DFT results

CeOsSi3 in #107 / PET-OMat-S (machine-learned potential) / unit cell volume (Z = 2) 177.0 Å³